AuSn (P6/mmm)
functional: HSE06 hybrid DFT
remark: doubtful: it relaxed to a cell whose proportions differ from the given one's by over 8%
volume of the unit cell (6 atoms): 145.8 Å³

LiPS$_4$Zn (I-4)
functional: rSCAN
volume of the unit cell: 297.6 Å³
number of atoms in the cell: 14

scheelite-type O$_4$VY (I4$_1$/a)
functional: MACE-MPA-0+D3(BJ) (machine-learned potential)
volume of the unit cell (Z = 4): 291.4 Å³
volume per atom: 12.14 Å³

CsCl2F (R3m)
functional: r2SCAN meta-GGA
volume of the unit cell (hexagonal axes): 334.7 Å³
number of atoms in the cell: 12
volume per atom: 27.89 Å³

Bi$_7$IrS$_{48}$Sb$_{24}$ (P1)
functional: r²SCAN+D4
volume of the unit cell (Z = 1): 2001 Å³

NaLaHf2O6 (Fm-3m)
functional: MACE-MPA-0 (machine-learned potential)
volume of the unit cell (40 atoms): 552.4 Å³

AlAuTi (F-43m)
functional: MACE-MPA-0 (machine-learned potential)
volume of the unit cell: 227.6 Å³
number of formula units Z: 4

YSc4N5 (Immm)
functional: r2SCAN meta-GGA
volume of the unit cell: 242.6 Å³
number of formula units Z: 2

Ge$_2$MoSb$_2$Zr (P4mm)
functional: rSCAN
volume of the unit cell: 116.6 Å³
number of formula units Z: 1

Br$_6$Cs$_3$Np (P2$_1$/c)
functional: r²SCAN+U
volume of the unit cell: 916.8 Å³
number of atoms in the cell: 20
volume per atom: 45.84 Å³

Cu$_2$GeS$_4$Sr (Ama2)
functional: GGA-PBE
volume of the unit cell: 681.6 Å³
number of atoms in the cell: 32

SiGe (P-3m1)
functional: PET-MAD-S 1.6 (machine-learned potential)
volume of the unit cell (4 atoms): 85.67 Å³

Cu$_2$MnPbS$_4$ (I-42m)
functional: MACE-MPA-0 (machine-learned potential)
volume of the unit cell (Z = 2): 335.0 Å³

SSe$_2$Y (Cmcm)
functional: r²SCAN+rVV10
volume of the unit cell (16 atoms): 350.1 Å³

Nowotny–Juza LiPZn
functional: GGA-PBE
volume of the unit cell: 190.1 Å³
number of atoms in the cell: 12

As$_4$Ga$_2$MgSi (I-42m)
functional: HSE06 hybrid DFT
volume of the unit cell (Z = 2): 371.0 Å³

Ag$_4$AuSr (P-6m2)
functional: GGA-PBEsol
volume of the unit cell (Z = 1): 125.8 Å³
volume per atom: 20.96 Å³

M'-LuO$_4$Ta
functional: r2SCAN meta-GGA
volume of the unit cell (Z = 2): 142.7 Å³

As$_2$Cd$_3$Ga$_2$P$_2$S$_4$Si$_2$ (Pc)
functional: r2SCAN meta-GGA
volume of the unit cell: 686.4 Å³
number of atoms in the cell: 30

ZrS2I2 (P-1)
functional: PET-OMAD-S+D3(BJ) (machine-learned potential)
volume of the unit cell (Z = 2): 271.4 Å³

Mn(NH3)2Br2 (C2/m)
functional: r²SCAN+U+rVV10
volume of the unit cell (22 atoms): 279.0 Å³
volume per atom: 12.68 Å³

InNbO$_4$ (C2/m)
functional: GGA-PBEsol
volume of the unit cell (24 atoms): 341.6 Å³

Ag$_2$GePbS$_4$ (Pmn2$_1$)
functional: r2SCAN meta-GGA
volume of the unit cell (16 atoms): 387.2 Å³
volume per atom: 24.20 Å³

FeO (C2/m)
functional: r2SCAN meta-GGA
volume of the unit cell (Z = 4): 76.64 Å³
volume per atom: 9.580 Å³

Y12Fe5Pb (Immm)
functional: r2SCAN meta-GGA
volume of the unit cell: 930.2 Å³
number of formula units Z: 2

HfMn$_2$V$_6$ (C2/m)
functional: HISS
volume of the unit cell: 238.1 Å³
number of atoms in the cell: 18

CrHg$_2$O$_4$ (P2/c)
functional: r²SCAN+rVV10
volume of the unit cell (14 atoms): 245.3 Å³

Si$_4$Sn (R3m)
functional: r2SCAN meta-GGA
volume of the unit cell (hexagonal axes): 685.7 Å³
number of formula units Z: 6

Cs$_2$I$_4$InNa (P2/m)
functional: DFT-LDA
volume of the unit cell: 344.7 Å³
number of atoms in the cell: 8

LaLuO$_3$ (R-3)
functional: PET-MAD-S 1.6 (machine-learned potential)
volume of the unit cell (hexagonal axes): 461.3 Å³
number of atoms in the cell: 30

B$_2$Ba$_2$O$_6$Sr (C2/m)
functional: GGA-PBEsol
volume of the unit cell: 316.0 Å³
number of atoms in the cell: 22

B$_4$TaW$_2$ (Immm)
functional: r2SCAN meta-GGA
volume of the unit cell (Z = 2): 137.6 Å³
volume per atom: 9.831 Å³